{"compound": "CuLaSb2", "space_group": "P4/nmm", "method": "r2SCAN+rVV10", "heat capacity at constant volume (50 K) [J/(mol K)]": 47.6, "heat capacity at constant volume (100 K) [J/(mol K)]": 80.0, "heat capacity at constant volume (200 K) [J/(mol K)]": 94.0, "heat capacity at constant volume (298 K) [J/(mol K)]": 97.2, "heat capacity at constant volume (600 K) [J/(mol K)]": 99.2, "heat capacity at constant volume (1000 K) [J/(mol K)]": 99.6}